Simulation summary

formula & symmetry & case & theory & remark & result \\
\hline
CuMg2O3 & C2/m & - & HSE & - & calculated band-gap energy 3.45 eV \\
trigonal Mg2SeTe & P3m1 & shear strain of +4.5% between the [0001] and [1-100] directions & GGA-PBEsol & - & lowest zone-center optical phonon frequency (negative if imaginary) 44.86 cm-1; Tr(κ_L)/3 at 300 K 7.722 W/mK; in-plane (⊥ c) lattice thermal conductivity at 300 K 8.274 W/mK; lattice thermal conductivity in the c direction at 300 K 6.618 W/mK; average κ_L at 300 K (isotopically pure) 8.036 W/mK \\
orthorhombic ZnCoFeTi & Pmmm & - & r²SCAN & - & plasma energy ħω_p 2.11 eV; rms band velocity at the Fermi level 2.78 ×10⁵ m/s; ρλ 33.8 ×10⁻¹⁶ Ω m²; plasma frequency along the direction where it is lowest 1.83 eV; highest plasma frequency ω_p in any direction 2.29 eV; ρλ along the most favorable axis 29.3 ×10⁻¹⁶ Ω m² \\
orthorhombic Cu3SbSe3 & Pnma & - & r2SCAN shifted to the HSE06 gap & - & refractive index along the a axis at 589 nm 3.97; refractive index n_b at 589 nm 4.29; c-axis refractive index at 589 nm 4.60 \\
Ca2ZrPbO6 & P21/c & - & GGA-PBEsol & - & median of the energy distribution of optical transitions 7.110 eV \\
BaCaMgP2 & Cmc21 & at 300 K & r2SCAN+rVV10 & - & cubic anharmonicity of the forces at classical thermal amplitudes as a percentage of the harmonic term 17; four-phonon percentage of the total scattering rate of heat-carrying phonons 6; off-diagonal contribution to lattice thermal conductivity in percent 4 \\
monoclinic NaK2Rb3Br6 & C2/m & - & r2SCAN+rVV10 & - & energy above hull (E_hull) 18 meV/atom; cohesive energy E_c 3.13 eV per atom; ρ 3.24 g/cm3 \\
Lu2(CN2)3 & R-3c & - & r2SCAN shifted to the HSE06 gap & - & n_o(589 nm) 1.74; c-axis refractive index at 589 nm 2.38 \\
CsLiS & P21/m & - & PET-MAD-S 1.6 (machine-learned potential) & - & volume 35.0 Å³ per atom \\
NZP-type CaTi4P6O24(0001) surface & - & top layer Ti, then 3 O & r²SCAN & - & lowest empty surface level below the bottom of the conduction band 0.27 eV; tensile surface stress τ averaged over in-plane directions 2.0 N/m \\
Na3Mg2H7 & I4/mmm & - & r²SCAN & - & energy above hull (E_hull) 16 meV/atom; cohesive energy E_c 2.20 eV per atom; ρ 1.46 g/cm3 \\
monoclinic C7H4Cl5FOTi & P2_1/c & - & r2SCAN+rVV10 & - & electric field gradient (EFG) V_zz at titanium nuclei 1.48 ×10²¹ V/m²; quadrupole asymmetry parameter for titanium 0.42; unsigned quadrupole coupling constant (QCC) of Ti 8.87 MHz; highest-frequency Ti NQR line 1.87 MHz; electric field gradient (EFG) V_zz at oxygen nuclei -13.5 ×10²¹ V/m²; quadrupole asymmetry parameter for oxygen 0.44 \\
rhombohedral Al3CoTa2 & R-3m & - & GGA-PBEsol & - & ρλ figure of merit for c-axis transport 11.77 10⁻¹⁶ Ω m²; ν_H 0.235; longitudinal sound velocity v_l (polycrystalline) 5.961 km/s; polycrystalline transverse sound velocity 3.510 km/s; Debye temperature from elastic constants 476.1 K \\
cubic FeTi15C16 & Im-3m & - & r²SCAN & - & calculated band-gap energy 0.00 eV \\
orthorhombic RuAsP & Pmn2_1 & vacancy on the Ru sublattice & r2SCAN with HSE06 band edges & further charges may be stable & transition level ε(0/-) measured from the VBM 0.76 eV; transition level ε(0/-) measured down from the CBM 0.24 eV \\
rhombohedral Ba4OF3 & R-3m & - & r²SCAN & - & largest atomic magnetic moment 0.12 Bohr magnetons; magnetization 0.00 T; absolute DOS spin polarization at E_F 0.00 % \\